Formula & Symmetry & Functional & Remark & Result \\
\hline
manganese hafnium fluoride (MnHfF$_{6}$) & Fm$\bar{3}$m & PBE & other calculations of this phase find no net moment & magnetic moment per formula unit 5.00 μB \\
Au2 Mg1 Mn1 N2 Ni4 & I4/mmm & r2SCAN+rVV10 & not the ground state & magnetic moment 3.72 μB per formula unit \\
La2CrMoO6 & P21/c & r²SCAN & - & total spin moment per formula unit 0.00 μB \\
rubidium thallium rhenium oxide (RbTlRe$_{2}$O$_{8}$) & I$\bar{4}$ & r2SCANh & - & magnetic moment 0.00 μB per formula unit \\
CsCu2Se2 & C2/m & r2SCAN+rVV10 & - & total spin moment 0.00 μB per formula unit \\
manganese copper cobalt germanide (Mn$_{2}$CuCoGe$_{2}$) & P$\bar{6}$m2 & PBEsol & another spin order may be lower & magnetic moment 5.80 μB/formula unit \\
Ba5Zn44P10 & Cmmm & r²SCAN & - & total magnetic moment per formula unit 0.00 μB \\
rhodium gallium antimonide (Rh$_{3}$GaSb) & P4/nmm & r²SCAN & - & total magnetic moment per formula unit 0.00 μB \\
F1 Na1 O15 V6 & Amm2 & PBE+U & - & total magnetic moment 0.00 μB per formula unit \\
Nb1 O5 Sb1 & C2/c & r²SCAN & - & net magnetisation per formula unit 0.00 Bohr magnetons \\
Pr-Cu-Ga compound PrCuGa$_{2}$ & Cmcm & r²SCAN & 4f moments left out & total magnetic moment 0.00 μB/formula unit \\
Ni-Cu-Zn compound NiCu$_{5}$Zn$_{4}$ & P4/mmm & r²SCAN & - & total magnetic moment per formula unit 0.25 μB \\
Ca2 Ga2 H2 O8 Si1 & I$\bar{4}$2m & r2SCAN+rVV10 & - & total spin moment 0.00 μB/formula unit \\
Th-Cu-Sn compound ThCu$_{2}$Sn$_{2}$ & P2$_{1}$/m & r²SCAN & - & magnetic moment 0.00 μB/formula unit \\
Ba2 Bi1 I2 Sb1 & P$\bar{4}$m2 & r2SCAN+rVV10 & - & magnetic moment 0.00 μB per formula unit \\
corundum-type V$_{2}$O$_{3}$ & - & PBE+D2 & other calculations of this phase find no net moment & total magnetic moment 2.36 μB/formula unit \\